Calculated properties

We ran r2SCAN on Sr3VO6 (Cmc21) and found that its atomic volume is 17 Å^3/atom. We ran r2SCAN on NbZnN (No. 25) and found that its atomic volume is 12 Å^3/atom.